{"formula": "β-Ca3N2", "case": "Vac_N×", "xc": "r2SCAN", "remark": "unsure", "net moment change per monovacancy (ΔM_vac) [μB]": 0.00}
{"formula": "Fe5Ir4", "sg": "I4/mmm", "case": "Vac_Fe×", "xc": "r2SCAN", "net moment change per monovacancy (ΔM_vac) [μB]": 2.08}
{"formula": "Nb3SiN", "sg": "Cmcm", "case": "neutral N vacancy", "xc": "r2SCAN", "net moment change per monovacancy (ΔM_vac) [μB]": 0.00}
{"formula": "Cs2Zr(BO3)2", "sg": "R-3m", "case": "Vac_O×", "xc": "r2SCAN", "net moment change per monovacancy (ΔM_vac) [μB]": 0.00}